Simulation summary

r2SCAN+rVV10 gives NH4(H2O2)F (Pnma) a volume of 7.5 Å³/atom.
DFT (r2SCAN) predicts that La3IrPt2Ga3 (P-62m) has an interband ε2 (3 eV) of 12 and an interband ε2 (5 eV) of 9.5.
DFT (r2SCAN) gives GeSbTe (Pnna) a r2SCAN gap without the coupling of 0.83 eV.
hybrid DFT (HSE06) predicts that K2LiVCl6 (Fm-3m) has a calculated band gap of 2.91 eV.
r2SCAN+rVV10 gives stannite copper zinc germanium sulfide (I-42m) a density of 4.46 g/cm³, an energy above competing phases of -2 meV/atom and a cohesive energy of 3.84 eV/atom. In the lab, it shows a density of 4.354 g/cm³ (stannite, 300 K, X-ray).
DFT (r2SCAN) gives Cu2GeSTe2 (Imm2) a lattice constant a of 4.182 Å, a lattice constant b of 12.25 Å, a lattice constant c of 5.567 Å, a density of 5.671 g/cm³, a mean distance to the nearest neighbour of 2.386 Å and a mean distance from Ge to its 4 nearest neighbours of 2.524 Å.
DFT-PBEsol predicts that ThCr2Si2-type SrCo2Si2 (I4/mmm) has a density of 5.46 g/cm³, an energy above competing phases of 18 meV/atom and a states at Fermi level of 0.38 per eV per atom.
DFT (r2SCAN) predicts that gunningite (ZnSO4·H2O) has an electrons per atom (filled shells, Zn 3d) of 10, a band centre from the valence band top (filled shells, Zn 3d) of -3.93 eV, an electrons per atom (filled shells, H 1s) of 0.4, a band centre from the valence band top (filled shells, H 1s) of -7.66 eV, an electrons per atom (filled shells, S 3p) of 1.2 and a band centre from the valence band top (filled shells, S 3p) of -6.29 eV.
hybrid DFT (HSE06) gives AlInN2 (Pmc2_1) a calculated smallest direct gap of 2.525 eV. In experiments on Al0.5In0.5N (alloy, wurtzite, P63mc), the optical gap is 2.56 eV (film, sputtered on sapphire, degenerate n-type 10^20-10^21 cm-3, Burstein-Moss shifted).
r2SCAN+rVV10 gives Cs8O3Cl2 (C2/m) a calculated least direct gap of 1.40 eV.
DFT (r2SCAN) predicts that Cs4RbAg3F12 (I4/mmm) has a calculated whole band gap of the insulating spin of 0.41 eV.
DFT (LDA) predicts that KInC2O6 (R-3) has a volume of 12.5 Å³/atom.